Simulation summary

Q: What does r2SCAN give for hexagonal Mn6MgP4 (P-6m2, #187)?
A: The resistivity times mean free path along worst axis is 35.5 ×10⁻¹⁶ Ω m².